Simulation summary

* WMo2Se2S4 in P3m1: r2SCAN and r2SCAN+rVV10 (remark: signs depend on the cell's orientation) electrons' part of the Pockels coefficient (r22) 0.27 pm/V, electrons' part of the Pockels coefficient (r33) -0.16 pm/V, electrons' part of the Pockels coefficient (r51) -0.13 pm/V, electrons' part of the Pockels coefficient (r13) -0.05 pm/V
* sillenite-type Bi12SiO20: r2SCAN (remark: signs depend on the cell's orientation) electrons' part of the Pockels coefficient (r41) 0.61 pm/V
* WTiZnBa3O9 in P63mc, No. 186: r2SCAN (remark: signs depend on the cell's orientation) electrons' part of the Pockels coefficient (r33) 0.39 pm/V, electrons' part of the Pockels coefficient (r51) -0.22 pm/V, electrons' part of the Pockels coefficient (r13) -0.22 pm/V
* Sn3As4 in P-43m, No. 215: r2SCAN and r2SCAN+rVV10 (remark: signs depend on the cell's orientation) electrons' part of the Pockels coefficient (r41) -4.89 pm/V
* ZnK2Br4 in P21, No. 4: r2SCAN and r2SCAN+rVV10 (remark: signs depend on the cell's orientation) electrons' part of the Pockels coefficient (r32) -0.17 pm/V, electrons' part of the Pockels coefficient (r52) 0.00 pm/V, electrons' part of the Pockels coefficient (r22) 0.49 pm/V, electrons' part of the Pockels coefficient (r43) -0.16 pm/V, electrons' part of the Pockels coefficient (r12) -0.12 pm/V, electrons' part of the Pockels coefficient (r63) 0.00 pm/V
* SiO2 in I-42d, No. 122: r2SCAN (remark: signs depend on the cell's orientation) electrons' part of the Pockels coefficient (r41) -0.36 pm/V, electrons' part of the Pockels coefficient (r63) -0.36 pm/V
* VNa3OS3 in Cmc21, No. 36: r2SCAN (remark: signs depend on the cell's orientation) electrons' part of the Pockels coefficient (r51) -1.94 pm/V, electrons' part of the Pockels coefficient (r42) -1.29 pm/V, electrons' part of the Pockels coefficient (r13) -1.50 pm/V, electrons' part of the Pockels coefficient (r33) 0.86 pm/V, electrons' part of the Pockels coefficient (r23) -1.00 pm/V
* AlBiAg2S4 in Pmn21, No. 31: r2SCAN (remark: signs depend on the cell's orientation) electrons' part of the Pockels coefficient (r51) 1.67 pm/V, electrons' part of the Pockels coefficient (r13) 1.44 pm/V, electrons' part of the Pockels coefficient (r42) 1.10 pm/V, electrons' part of the Pockels coefficient (r23) 1.26 pm/V, electrons' part of the Pockels coefficient (r33) -2.24 pm/V